DFT results

formula & symmetry & theory & result \\
\hline
Y$_{2}$Mg$_{4}$Ga$_{2}$Si & Pm & r2SCAN meta-GGA & unit-cell volume (9 atoms) 191.9 Å³ \\
Pt$_{5}$ZnAl$_{2}$ & Cmmm & PET-OMAD-S (machine-learned potential) & unit cell volume 228.5 Å³; number of formula units Z 2 \\
YInTe$_{3}$ & R3m & optB86b-vdW & cell volume (hexagonal axes) 536.2 Å³; number of atoms in the cell 15 \\
Li$_{3}$NbS$_{4}$ & P$\bar{4}$3m & r2SCAN+D3 & unit cell volume (Z = 1) 211.7 Å³ \\
Cr2FeIr9 & P-3m1 & DFT (PBEsol) & unit cell volume 161.3 Å³; number of atoms in the cell 12; volume per atom 13.44 Å³ \\
wurtzite zinc(II) sulfide & P6$_{3}$mc & revPBE+D3 & volume of the conventional unit cell 78.66 Å³; number of atoms in the cell 4; volume per atom 19.66 Å³ \\
NbHfO4 & I41md & r2SCAN meta-GGA & unit-cell volume (24 atoms) 295.4 Å³; volume per atom 12.31 Å³ \\
ordered Zr$_{0.5}$Ti$_{0.5}$O$_{2}$ & Pc & r2SCAN meta-GGA & unit cell volume 131.5 Å³; number of atoms in the cell 12 \\